DFT results

- Fe2Co2NiIrAl2 (P-4m2, no. 115): r2SCAN worst-axis resistivity scaling figure of merit ρ_0 × λ 15.9 ×10⁻¹⁶ Ω m², transport spin polarisation 91 %
- CsIr2As2 (I4/mmm, no. 139): r2SCAN worst-axis resistivity scaling figure of merit ρ_0 × λ 125 ×10⁻¹⁶ Ω m²
- Sc3Zr3FeSb2 (P-62m, no. 189): r2SCAN worst-axis resistivity scaling figure of merit ρ_0 × λ 67.0 ×10⁻¹⁶ Ω m², transport spin polarisation 38 %
- Ba3InGaGe2 (Imm2, no. 44): r2SCAN worst-axis resistivity scaling figure of merit ρ_0 × λ 394 ×10⁻¹⁶ Ω m²